Calculations on antimony at the tin position (SbSn) in chalcopyrite SnZnN₂ with r2SCAN with HSE06 band edges (remark: further charges may be stable) yield a transition level below conduction band (+1/0) of 0.01 eV.